Calculated properties

## tetragonal Zr8Al [I4/mmm]
r2SCAN meta-GGA results
reflectivity for light of wavelength 450 nm: 53 %
reflectivity for light of wavelength 550 nm: 57 %
reflectivity for light of wavelength 633 nm: 59 %
reflectivity for light of wavelength 650 nm: 61 %